Calculated properties

GaPd6Te (No. 123) by r2SCAN -> average volume of palladium atoms by Bader partitioning 15.7 Å³, average volume of gallium atoms by Bader partitioning 12.2 Å³, average volume of tellurium atoms by Bader partitioning 18.8 Å³
MoS6V3 (No. 182) by r2SCAN -> average volume of molybdenum atoms by Bader partitioning 13.7 Å³, average volume of vanadium atoms by Bader partitioning 9.3 Å³, average volume of sulfur atoms by Bader partitioning 20.1 Å³
C24H36F3NO2 (No. 1) by r²SCAN+rVV10 -> average volume of carbon atoms by Bader partitioning 8.3 Å³, average volume of hydrogen atoms by Bader partitioning 6.6 Å³, average volume of oxygen atoms by Bader partitioning 14.0 Å³, average volume of nitrogen atoms by Bader partitioning 9.8 Å³, average volume of fluorine atoms by Bader partitioning 14.9 Å³
LaRh2Si2 (No. 139) by r2SCAN -> average volume of lanthanum atoms by Bader partitioning 20.3 Å³, average volume of rhodium atoms by Bader partitioning 18.9 Å³, average volume of silicon atoms by Bader partitioning 15.0 Å³